Calculated properties

Calculations on the Sr-Pd compound SrPd (space group Cmcm, orthorhombic) with DFT (r2SCAN) yield a centroid of the phonon DOS of 95 1/cm, a Debye temperature from the mean phonon frequency of 181 K, a widest gap in the phonon density of states of 0 1/cm, a zero-point energy of 17.6 meV atom⁻¹ and a constant-volume specific heat capacity at 298 K of 0.252 J/g·K.
Calculations on SbSe2SnY4 (space group P2/m, monoclinic) with r²SCAN+rVV10 (remark: metallic, and in good metals electrons carry most of the heat) yield a B/G of 1.60, a longitudinal speed of sound of 4.65 km/s, a transverse sound velocity of 2.72 km/s, a Debye velocity of 3.01 km/s, a θD of 300 K and a glass limit of κ_lat of 0.63 W m-1 K-1.
With DFT (r2SCAN), we obtain for La5Si2Te (space group I4/mcm, tetragonal) a net magnetization of 0.33 μB/atom.
Calculations on the Co-Pt compound Co2Pt3 (space group P4_132, cubic) with DFT (r2SCAN) yield a calculated density of 16.98 g/cm3, a signed distance to the hull of all other phases (positive above) of 63 meV atom⁻¹, an E_coh of 5.38 eV atom⁻¹ and a total density of states (TDOS) at EF of 0.98 per eV per atom.
With DFT (r2SCAN), we obtain for Ta6FeAl (space group Pm-3) a compression modulus of 188 GPa.
With DFT (r2SCAN), we obtain for the Mg-Ni-Ga compound MgNi4Ga3 (space group R-3m, rhombohedral) a calculated E_gap of 0.00 eV.
Calculations on barium chromium selenide (BaCr2Se4) (space group Pmmn, orthorhombic) with r²SCAN+rVV10 yield an E_hull of 0.0 meV atom⁻¹, an E_coh of 4.22 eV atom⁻¹ and a calculated density of 5.14 g/cm3.
Calculations on CrO2Po (space group R-3m, rhombohedral) with hybrid DFT (HSE06) yield a calculated E_gap of 0.00 eV.